| Crystal | Symmetry | System | Method | Result | experimental value |
|---|---|---|---|---|---|
| LiB2O3F | R3, #146 | element: F | r2SCAN, harmonic | high-to-low edge ratio of the lowest-lying vibrational band gap at the r2SCAN level (1 if no gap opens) 1.08; r2SCAN ZPE 115.2 meV atom⁻¹; r2SCAN vibrational entropy at 298 K 90.3 J/(mol K); fluorine phonon band centre ωav (r2SCAN) 321 cm⁻¹; mean force constant of F (r2SCAN) 193 N/m; RMS displacement of F along one axis at 0 K (r2SCAN) 0.0779 angstrom | - |
| B1 zirconium mononitride (ZrN) | - | - | PET-OMAD-S (machine-learned potential) | direction-averaged CLTE at 300 K 6.802 10⁻⁶/K; average Grüneisen parameter at 300 K 1.769; molar heat capacity at constant pressure and 300 K 39.70 J/(mol K); entropy (298.15 K) 38.62 J/(mol K) | linear thermal expansion coefficient = 7.24 10⁻⁶/K (fcc), heat capacity = 39.6 J/(mol K) (rock salt), standard entropy = 9.29 cal/(mol K) (298 K, S298 - S0, without zero-point entropy) |